Compound	Space group	experiment	Method	Remark	ΔH_f [eV/atom]
ScSnF₇	P2₁	-	r2SCAN	-	-3.38
CoPt6Al	P4/mmm	-	PET-OMat-S (machine-learned potential)	-	-0.36
ordered K₃Au₂Br₀.₅Cl₀.₅	I4/mmm	-	r2SCAN+SOC	-	-0.85
BaLu2O4	Pnma	-	PBE0	-	-3.40
CdSn₃O₄	P4mm	-	N12	doubtful: it includes the strain energy of another functional's geometry	-1.13
V8Cr2Ir	C2/m	-	r2SCAN	-	-0.21
Rb₂NaInI₄	P2/m	-	PET-MAD-S 1.6 (machine-learned potential)	-	-1.46
CdO	Fm3̄m	formation enthalpy -60.86 kcal/mol (cubic, 298 K)	r2SCAN	-	-1.26